{"compound": "LaMgInTe3 (lanthanum magnesium indium telluride)", "space_group": "Cmcm", "method": "r²SCAN+rVV10", "electron effective mass for density of states calculations [mₑ]": 1.3, "effective conduction band density of states (300 K) [per cm³]": 3.8e+19, "energy of the next conduction band above the lowest one [eV]": 0.00, "mh* [mₑ]": 0.61, "hole DOS mass mdh [mₑ]": 1.1, "300 K effective density of valence-band states NV [per cm³]": 2.8e+19}
{"compound": "Cr7Se8 (chromium selenide)", "space_group": "C2/m", "method": "r²SCAN", "normalized volume derivative of the magnetic moment, (V/M)(dM/dV)": 0.30, "bulk modulus [GPa]": 77.6}